According to r²SCAN with HSE06 band edges, Mg incorporated on the Sc sublattice in O₂ScSeY [P2₁/m] (at the chemical potential limit most favorable to the defect) (remark: further charges may be stable) has a formation energy with Fermi level at valence band top (charge 0) of 1.35 eV and a formation energy with Fermi level at valence band top (charge -1) of 1.74 eV.
According to r²SCAN with HSE06 band edges, Al incorporated on the B sublattice in B₄HoMo [Pbam] (Wyckoff position 4h (0.21, 0.81, 0.5), at the chemical potential limit most favourable to the defect) has a formation energy with Fermi level at valence band top (charge +2) of 3.25 eV, a formation energy with Fermi level at valence band top (charge +1) of 2.68 eV and a formation energy with Fermi level at valence band top (charge 0) of 2.35 eV.
At the r²SCAN+rVV10 with HSE06 band edges level, F incorporated on the Se sublattice in arsenic(III) selenide [C2/m] (4i site at (0.27, 0, 0.33), under the growth conditions most favorable for the defect) shows a formation energy with Fermi level at valence band top (charge +1) of 0.20 eV, a formation energy with Fermi level at valence band top (charge 0) of 1.20 eV and a formation energy with Fermi level at valence band top (charge -1) of 1.46 eV.
At the r²SCAN+rVV10 with HSE06 band edges level, Co incorporated on the Mg sublattice in HgMgSe₂ [P3m1] (at the chemical potential limit most favorable to the defect) shows a formation energy with Fermi level at valence band top (charge +1) of 0.51 eV, a formation energy with Fermi level at valence band top (charge 0) of 0.24 eV and a formation energy with Fermi level at valence band top (charge -1) of 1.97 eV.
According to r²SCAN with HSE06 band edges, a P self-interstitial in cubic gallium monophosphide (at the chemical potential limit most favorable to the defect) has a formation energy with Fermi level at valence band top (charge +3) of 3.11 eV, a formation energy with Fermi level at valence band top (charge +2) of 3.14 eV, a formation energy with Fermi level at valence band top (charge +1) of 3.23 eV, a formation energy with Fermi level at valence band top (charge 0) of 3.88 eV, a formation energy with Fermi level at valence band top (charge -1) of 5.22 eV and a formation energy with Fermi level at valence band top (charge -2) of 7.93 eV.
At the r²SCAN with HSE06 band edges level, Sb on Ge's site in rutile GeO2 [P42/mnm] (in the growth that favours it most) (remark: further charges may be stable) shows a formation energy with Fermi level at valence band top (charge +1) of -1.99 eV and a formation energy with Fermi level at valence band top (charge 0) of 1.73 eV.
At the r²SCAN with HSE06 band edges level, Sr on In's site in SrIn2O4 [Pnma] (site 4c at 0.07 0.25 0.39, in the growth that favours it most) shows a formation energy with Fermi level at valence band top (charge +1) of 1.50 eV, a formation energy with Fermi level at valence band top (charge 0) of 1.65 eV and a formation energy with Fermi level at valence band top (charge -1) of 2.77 eV.
According to r²SCAN+rVV10 with HSE06 band edges, a Te vacancy defect in Ag₂In₂STe₃ [C2] (Wyck. 2a, frac. coords. 0 0.73 0, most defect-favoring growth limit) (remark: further charges may be stable) has a formation energy with Fermi level at valence band top (charge +2) of 1.38 eV, a formation energy with Fermi level at valence band top (charge 0) of 1.70 eV and a formation energy with Fermi level at valence band top (charge -2) of 3.71 eV.
At the r²SCAN+rVV10 with HSE06 band edges level, a Sb vacancy defect in AsCaMgSbSr [Cmc2₁] (at the chemical potential limit most favorable to the defect) shows a formation energy with Fermi level at valence band top (charge +2) of 0.27 eV, a formation energy with Fermi level at valence band top (charge +1) of 0.72 eV, a formation energy with Fermi level at valence band top (charge 0) of 2.13 eV and a formation energy with Fermi level at valence band top (charge -1) of 4.00 eV.
According to r²SCAN with HSE06 band edges, Pt at an interstitial site in α-quartz silicon(IV) oxide (at the chemical potential limit most favorable to the defect) (remark: further charges may be stable) has a formation energy with Fermi level at valence band top (charge +3) of 0.06 eV, a formation energy with Fermi level at valence band top (charge +2) of 0.00 eV, a formation energy with Fermi level at valence band top (charge 0) of 5.19 eV, a formation energy with Fermi level at valence band top (charge -1) of 11.33 eV and a formation energy with Fermi level at valence band top (charge -2) of 17.42 eV.
According to r²SCAN with HSE06 band edges, interstitial H in Cu2BeSiS4 [I-42m] (in the growth that favours it most) has a formation energy with Fermi level at valence band top (charge +1) of 1.16 eV, a formation energy with Fermi level at valence band top (charge 0) of 3.18 eV and a formation energy with Fermi level at valence band top (charge -1) of 3.24 eV.
According to r²SCAN with HSE06 band edges, a Ca self-interstitial in fluoroperovskite caesium calcium fluoride (at the chemical potential limit most favorable to the defect) has a formation energy with Fermi level at valence band top (charge +2) of -10.07 eV and a formation energy with Fermi level at valence band top (charge +1) of -2.36 eV.
At the r²SCAN with HSE06 band edges level, an O self-interstitial in BaO₃Sr₂ [P3̄m1] (at the chemical potential limit most favorable to the defect) (remark: further charges may be stable) shows a formation energy with Fermi level at valence band top (charge 0) of 1.24 eV, a formation energy with Fermi level at valence band top (charge -1) of 4.33 eV and a formation energy with Fermi level at valence band top (charge -2) of 6.57 eV.
At the r²SCAN with HSE06 band edges level, interstitial O in CdZn3O4 [Pmn21] (in the growth that favours it most) shows a formation energy with Fermi level at valence band top (charge +1) of 2.70 eV, a formation energy with Fermi level at valence band top (charge 0) of 2.52 eV, a formation energy with Fermi level at valence band top (charge -1) of 4.76 eV and a formation energy with Fermi level at valence band top (charge -2) of 6.82 eV.
At the r²SCAN+rVV10 with HSE06 band edges level, Bi vacancy in TlBiTe2 [R-3m] (in the growth that favours it most) (remark: further charges may be stable) shows a formation energy with Fermi level at valence band top (charge +1) of 1.08 eV and a formation energy with Fermi level at valence band top (charge -3) of 1.50 eV.
According to r²SCAN with HSE06 band edges, Mg incorporated on the Y sublattice in y-YDS (at the chemical potential limit most favorable to the defect) (remark: further charges may be stable) has a formation energy with Fermi level at valence band top (charge 0) of 2.16 eV and a formation energy with Fermi level at valence band top (charge -1) of 4.00 eV.
According to r²SCAN+rVV10 with HSE06 band edges, Zr incorporated on the Ac sublattice in Ac₂BiRb₃S₆ [C2/m] (at the chemical potential limit most favorable to the defect) (remark: further charges may be stable) has a formation energy with Fermi level at valence band top (charge +1) of -1.52 eV, a formation energy with Fermi level at valence band top (charge 0) of 1.43 eV, a formation energy with Fermi level at valence band top (charge -1) of 4.43 eV, a formation energy with Fermi level at valence band top (charge -2) of 7.42 eV and a formation energy with Fermi level at valence band top (charge -3) of 10.62 eV.
According to r²SCAN with HSE06 band edges, F incorporated on the S sublattice in BeCd₄S₅ [I4̄] (8g site at (0.08, 0.82, 0.79), under growth conditions most favorable to the defect) (remark: further charges may be stable) has a formation energy with Fermi level at valence band top (charge +1) of -0.09 eV and a formation energy with Fermi level at valence band top (charge -1) of 3.78 eV.
At the r²SCAN with HSE06 band edges level, Tl incorporated on the Pb sublattice in PZT 25/75 [I4mm] (at the chemical potential limit most favorable to the defect) (remark: further charges may be stable) shows a formation energy with Fermi level at valence band top (charge +1) of 0.29 eV and a formation energy with Fermi level at valence band top (charge -1) of 1.77 eV.
At the r²SCAN with HSE06 band edges level, an O vacancy defect in gallia [Pbcn] (4c site at fractional coordinates (0, 0.95, 0.25), growth optimized for forming this defect) shows a formation energy with Fermi level at valence band top (charge +2) of -5.17 eV.
According to r²SCAN with HSE06 band edges, F incorporated on the O sublattice in 2H delafossite copper indium oxide (at the chemical potential limit most favorable to the defect) has a formation energy with Fermi level at valence band top (charge +1) of 0.31 eV and a formation energy with Fermi level at valence band top (charge 0) of 1.89 eV.
At the r²SCAN with HSE06 band edges level, H at an interstitial site in BiCr₄O₁₄Rb [P2₁/c] (chemical potentials set by the host's decomposition products) shows a formation energy with Fermi level at valence band top (charge +1) of -1.28 eV and a formation energy with Fermi level at valence band top (charge 0) of 0.88 eV.
According to r²SCAN with HSE06 band edges, C incorporated on the O sublattice in silver zinc phosphate [P2₁] (Wyckoff position 2a at (0.33, 0.47, 0.16), chemical potentials set by the host's decomposition phases) has a formation energy with Fermi level at valence band top (charge +2) of 6.23 eV, a formation energy with Fermi level at valence band top (charge +1) of 6.52 eV, a formation energy with Fermi level at valence band top (charge 0) of 7.76 eV, a formation energy with Fermi level at valence band top (charge -1) of 10.35 eV and a formation energy with Fermi level at valence band top (charge -2) of 13.63 eV.
At the r²SCAN with HSE06 band edges level, As incorporated on the Se sublattice in GeLiSe₂ [P1̄] (2i site at (0.29, 0.78, 0.4), under the growth conditions most favorable for the defect) (remark: further charges may be stable) shows a formation energy with Fermi level at valence band top (charge 0) of 0.98 eV and a formation energy with Fermi level at valence band top (charge -1) of 1.89 eV.
At the r²SCAN with HSE06 band edges level, N vacancy in MgGa2GeN4 [I-42m] (in the growth that favours it most) shows a formation energy with Fermi level at valence band top (charge +3) of -0.86 eV, a formation energy with Fermi level at valence band top (charge +2) of -0.56 eV, a formation energy with Fermi level at valence band top (charge +1) of -0.09 eV, a formation energy with Fermi level at valence band top (charge 0) of 2.72 eV and a formation energy with Fermi level at valence band top (charge -1) of 5.92 eV.
According to r²SCAN with HSE06 band edges, N on Se's site in Cu2CdSiSe3S [Cm] (site 4b at 0.13 0.22 0.75, in the growth that favours it most) (remark: further charges may be stable) has a formation energy with Fermi level at valence band top (charge 0) of 3.13 eV and a formation energy with Fermi level at valence band top (charge -1) of 3.56 eV.
According to r²SCAN with HSE06 band edges, F incorporated on the S sublattice in Ag₂MgSSe₃Si [Cm] (at the chemical potential limit most favorable to the defect) has a formation energy with Fermi level at valence band top (charge +1) of 0.75 eV and a formation energy with Fermi level at valence band top (charge -1) of 3.12 eV.
According to r²SCAN with HSE06 band edges, a Sb vacancy defect in niobium iron antimonide [F4̄3m] (at the chemical potential limit most favorable to the defect) has a formation energy with Fermi level at valence band top (charge 0) of 5.62 eV, a formation energy with Fermi level at valence band top (charge -1) of 6.32 eV, a formation energy with Fermi level at valence band top (charge -2) of 7.14 eV and a formation energy with Fermi level at valence band top (charge -3) of 8.06 eV.
According to r²SCAN with HSE06 band edges, substitutional Sb in diamond cubic elemental silicon (at the chemical potential limit most favorable to the defect) (remark: further charges may be stable) has a formation energy with Fermi level at valence band top (charge +1) of 0.12 eV and a formation energy with Fermi level at valence band top (charge 0) of 1.23 eV.
According to r²SCAN+rVV10 with HSE06 band edges, an In vacancy defect in In₂SeTe₃Zn [P1] (Wyck. 1a, frac. coords. 0.48 0.52 1.0, most defect-favoring growth limit) has a formation energy with Fermi level at valence band top (charge +3) of 2.18 eV, a formation energy with Fermi level at valence band top (charge +2) of 1.99 eV, a formation energy with Fermi level at valence band top (charge +1) of 1.87 eV, a formation energy with Fermi level at valence band top (charge 0) of 2.46 eV, a formation energy with Fermi level at valence band top (charge -1) of 2.78 eV and a formation energy with Fermi level at valence band top (charge -2) of 3.57 eV.
At the r²SCAN with HSE06 band edges level, Ho on Ga's site in GaAl3N4 [Pm] (in the growth that favours it most) shows a formation energy with Fermi level at valence band top (charge +1) of 1.56 eV and a formation energy with Fermi level at valence band top (charge 0) of 1.94 eV.
At the r²SCAN with HSE06 band edges level, an O vacancy defect in B₂O₅Pb₂ [P1] (Wyck. 1a, frac. coords. 0.9 0.43 0.41, most defect-favoring growth limit) (remark: further charges may be stable) shows a formation energy with Fermi level at valence band top (charge +2) of -3.62 eV, a formation energy with Fermi level at valence band top (charge +1) of -1.07 eV, a formation energy with Fermi level at valence band top (charge 0) of 1.28 eV, a formation energy with Fermi level at valence band top (charge -1) of 4.60 eV and a formation energy with Fermi level at valence band top (charge -2) of 7.91 eV.